According to r2SCAN+rVV10 with HSE06 band edges, the TiO$_{2}$(100) (P4$_{2}$/mnm)/orthorhombic PbZrO$_{3}$(011) interface has a valence offset (film less substrate) of -0.86 eV and a conduction offset (film less substrate) of -1.02 eV.

At the r2SCAN+rVV10 with HSE06 band edges level, I4/mmm CaO2(001) on Amm2 BaTiO3(100) shows a valence offset (film less substrate) of 1.15 eV and a conduction offset (film less substrate) of 2.74 eV.

According to r2SCAN+rVV10 with HSE06 band edges, the cubic BaZrO$_{3}$(100)/cubic GeTe(100) interface has a valence offset (film less substrate) of -1.79 eV and a conduction offset (film less substrate) of 2.61 eV.

At the r2SCAN+rVV10 with HSE06 band edges level, the cubic GaAs(110)/cubic PbTe(110) interface shows a valence offset (film less substrate) of 0.116 eV and a conduction offset (film less substrate) of 1.04 eV.

At the r2SCAN+rVV10 with HSE06 band edges level, the rhombohedral KLuS$_{2}$(10$\bar{1}$4)/cubic Si(110) interface shows a valence offset (film less substrate) of -1.48 eV and a conduction offset (film less substrate) of 0.688 eV.

At the r2SCAN+rVV10 with HSE06 band edges level, the cubic BAs(110)/orthorhombic SrCaSi(001) interface shows a valence offset (film less substrate) of -0.18 eV and a conduction offset (film less substrate) of 0.73 eV.

At the r2SCAN+rVV10 with HSE06 band edges level, the hexagonal CdS(10$\bar{1}$0)/rhombohedral LaSb$_{5}$O$_{12}$(10$\bar{1}$1) interface shows a valence offset (film less substrate) of 1.29 eV and a conduction offset (film less substrate) of -1.22 eV.

According to r2SCAN+rVV10 with HSE06 band edges, the tetragonal Ga$_{2}$AsP(100) [zincblende (110)]/cubic BAs(110) interface has a valence offset (film less substrate) of -0.40 eV and a conduction offset (film less substrate) of -0.40 eV.